DFT results

| formula | space group | method | result |
|---|---|---|---|
| K3Cu3Th2S7 | Cmcm, no. 63 | r2SCAN+rVV10 | unit cell volume (Z = 4) 1385 Å³; volume per atom 23.08 Å³ |
| HfTaMoS6 | R3 | r2SCAN+rVV10 | unit cell volume (hexagonal axes, 27 atoms) 558.2 Å³; volume per atom 20.67 Å³ |